GaAl2N3 (space group Immm)
functional: PET-OMat-S+D3(BJ) (machine-learned potential)
cell volume: 103.7 Å³
number of formula units Z: 2

BaIrIn2 (space group Cmcm)
functional: DFT (r2SCAN)
cell volume: 420.7 Å³
number of atoms in the cell: 16

Heusler LiPd2Si
functional: HISS
cell volume (16 atoms): 204.3 Å³

alpha-NaFeO2-type SrHfN2 (space group R-3m)
functional: DFT (r2SCAN)
cell volume (hexagonal axes, 12 atoms): 170.7 Å³

Au4In7Sb (space group Amm2)
functional: DFT (LDA)
cell volume: 550.3 Å³
number of formula units Z: 2

CsSrCuI4 (space group P21/m)
functional: r2SCAN+rVV10
cell volume: 553.1 Å³
number of formula units Z: 2

Ca3Co2Sn7 (space group Cmmm)
functional: DFT (r2SCAN)
cell volume: 575.8 Å³
number of formula units Z: 2

TaNiSi (space group F-43m)
functional: DFT (PBE)
cell volume (Z = 4): 182.4 Å³